According to MACE-MPA-0 (machine-learned potential), monoclinic Ca$_4$Ir$_2$Ni$_2$AlGa (space group C2) has a cell volume (20 atoms) of 406.0 Å³ and a volume per atom of 20.30 Å³. At the r²SCAN+U level, AgNiCoF6 (space group Cccm) shows a cell volume of 471.2 Å³ and a number of formula units Z of 4. At the r²SCAN+rVV10 level, Rb3TlBi4Se8 (space group R-3m) shows a cell volume (hexagonal axes, Z = 3) of 1497 Å³ and a volume per atom of 31.19 Å³. According to DFT-r2SCAN, orthorhombic PdCu$_7$ (space group Cmmm) has a cell volume (Z = 2) of 190.7 Å³. At the MACE-MPA-0 (machine-learned potential) level, trigonal Ta$_2$ZrSi$_3$C$_6$ (space group P3m1) shows a cell volume of 154.1 Å³ and a number of formula units Z of 1. According to DFT-r2SCAN, Ti2Ta3Si4 (space group P21/c) has a cell volume of 280.6 Å³, a number of formula units Z of 2 and a volume per atom of 15.59 Å³. According to DFT-r2SCAN, monoclinic YMoAlC (space group P2$_1$/m) has a cell volume (Z = 2) of 131.3 Å³. At the DFT-r2SCAN level, hexagonal Ca$_6$Sn$_2$Ge (space group P$\bar{6}$2m) shows a cell volume (9 atoms) of 277.1 Å³ and a volume per atom of 30.79 Å³. At the GFN1-xTB (tight binding) level, W2SSe3 (space group P-3m1) shows a cell volume (12 atoms) of 220.0 Å³ and a volume per atom of 18.34 Å³. According to B3LYP, YbVO4 (space group I41/amd) has a cell volume (Z = 4) of 317.0 Å³ and a volume per atom of 13.21 Å³. At the r²SCAN+rVV10 level, tetragonal TiPt$_5$P (space group P4/mmm) shows a cell volume of 105.9 Å³ and a number of atoms in the cell of 7. At the DFT-r2SCAN level, tetragonal LiMgZnInO$_4$ (space group I$\bar{4}$m2) shows a cell volume of 160.3 Å³ and a number of atoms in the cell of 16. According to PET-OMAD-S (machine-learned potential), hexagonal ZnTe (space group P6$_3$mc) has a cell volume (Z = 2) of 112.1 Å³ and a volume per atom of 28.02 Å³. At the DFT-r2SCAN level, monoclinic La$_3$Si$_2$O$_8$F (space group C2/c) shows a cell volume (56 atoms) of 793.0 Å³. According to DFT-PBEsol, hexagonal HgP$_2$ (space group P6$_3$/mmc) has a cell volume (6 atoms) of 127.9 Å³. At the DFT (LDA) level, trigonal Al$_3$P$_2$As (space group P3m1) shows a cell volume (6 atoms) of 125.0 Å³. According to DFT-r2SCAN, HfZr9In2 (space group P4/mmm) has a cell volume (12 atoms) of 272.0 Å³. At the N12 level, Ba5Ga5Cd (space group P-6m2) shows a cell volume (11 atoms) of 337.5 Å³ and a volume per atom of 30.69 Å³. According to DFT-PBE, C49-TiSi$_2$ has a cell volume of 172.0 Å³ and a number of atoms in the cell of 12. At the SCAN level, rock-salt PbSe (space group Fm-3m) shows a cell volume (8 atoms) of 232.5 Å³. At the DFT (LDA) level, Sn3SiGe4 (space group P-43m) shows a cell volume of 203.2 Å³ and a number of formula units Z of 1. At the DFT-PBEsol level, tetragonal NaAuSe (space group P4/nmm) shows a cell volume of 125.6 Å³ and a number of formula units Z of 2. At the MACE-MPA-0 (machine-learned potential) level, tetragonal HfZrGeSi (space group P4/mmm) shows a cell volume of 78.75 Å³ and a number of formula units Z of 1. At the DFT-PBEsol level, Ba2ZrSnO6 (space group P4/mmm) shows a cell volume (10 atoms) of 143.1 Å³.